First-principles data

cubic Ag(111)/TiO2(101) [I41/amd] was studied in r2SCAN+rVV10, where its shortest distance across equals 2.29 Å and its interface dipole equals -0.53 eV.

cubic Al(100)/tetragonal ZnSb2O6(100) was studied in r2SCAN+rVV10, where its shortest distance across equals 1.76 Å and its interface dipole equals -1.41 eV.

orthorhombic YSi(010)/trigonal TiS2(0001) was studied in r2SCAN+rVV10, where its shortest distance across equals 2.62 Å and its interface dipole equals -3.38 eV.

cubic Pt(100)/hexagonal Si3N4(10-10), coincidence cell 3 was studied in r2SCAN+rVV10, where its shortest distance across equals 2.04 Å and its interface dipole equals -0.403 eV.

Within r2SCAN+rVV10, hexagonal MoP(10-11)/tetragonal FeGa3(111), coincidence cell 2 is found to have a shortest distance across of 2.34 Å and an interface dipole of 0.523 eV.

cubic RuAl(100)/triclinic Nb2Se9(001) was studied in r2SCAN+rVV10, where its shortest distance across equals 2.42 Å and its interface dipole equals -0.80 eV.

monoclinic Pt5Se4(001)/tetragonal ZrGeO4(001) was studied in r2SCAN+rVV10, where its shortest distance across equals 2.32 Å and its interface dipole equals 0.18 eV.

Within r2SCAN+rVV10, cubic YSb(100)/cubic YNiSb(100) is found to have a shortest distance across of 2.66 Å and an interface dipole of 0.39 eV.

hexagonal MgB2(10-10)/orthorhombic LiC(101) was studied in r2SCAN+rVV10, where its shortest distance across equals 1.52 Å and its interface dipole equals 2.53 eV.

orthorhombic Ba2In2O5(100)/cubic SrTiO3(100) was studied in r2SCAN+rVV10, where its shortest distance across equals 1.84 Å and its interface dipole equals -0.720 eV.

cubic Ti3AlN(110)/rhombohedral TlBiS2(10-14) was studied in r2SCAN+rVV10, where its shortest distance across equals 2.29 Å and its interface dipole equals -0.545 eV.

orthorhombic Nb3B4(001)/tetragonal LaSF(001) was studied in r2SCAN+rVV10, where its shortest distance across equals 2.47 Å and its interface dipole equals -0.34 eV.

cubic Li(100)/tetragonal TaAs(001), coincidence cell 2 was studied in r2SCAN+rVV10, where its shortest distance across equals 2.50 Å.

Within r2SCAN+rVV10, cubic Cr(100)/rhombohedral InSe(0001) is found to have a shortest distance across of 2.49 Å and an interface dipole of -1.49 eV.

cubic FeSi(110)/cubic Cu2O(110) was studied in r2SCAN+rVV10, where its shortest distance across equals 1.71 Å.

cubic SrPd2(100)/tetragonal CaHBr(001) was studied in r2SCAN+rVV10, where its shortest distance across equals 2.77 Å and its interface dipole equals 0.49 eV.

tetragonal AgLaOS(001)/orthorhombic AlTaO4(010) was studied in r2SCAN+rVV10, where its shortest distance across equals 2.26 Å.

cubic Pt(100)/tetragonal HgCdTe2(001) [zincblende (100)] was studied in r2SCAN+rVV10, where its shortest distance across equals 2.57 Å and its interface dipole equals 1.12 eV.

Within r2SCAN+rVV10, P63/mmc Hf(10-11) on P42/mnm SnO2(101) is found to have a shortest distance across of 1.99 Å and an interface dipole of -1.34 eV.

Within r2SCAN+rVV10, cubic Ag(111)/rhombohedral Ga2O3(0001) is found to have a shortest distance across of 2.59 Å and an interface dipole of -0.544 eV.

rhombohedral AlF3(11-20)/trigonal SiO2(10-11), coincidence cell 4 was studied in r2SCAN+rVV10, where its shortest distance across equals 1.58 Å.

Within r2SCAN+rVV10, cubic Ag(100)/tetragonal Pb2ZrTiO6(110) [perovskite (100)] is found to have a shortest distance across of 2.42 Å and an interface dipole of 1.19 eV.

Within r2SCAN+rVV10, trigonal NiTe2(0001)/orthorhombic Sc2S3(001) is found to have a shortest distance across of 3.11 Å and an interface dipole of -0.13 eV.

Within r2SCAN+rVV10, trigonal Ni2In3(10-10)/tetragonal BaAu2O4(110) is found to have a shortest distance across of 2.07 Å and an interface dipole of -0.47 eV.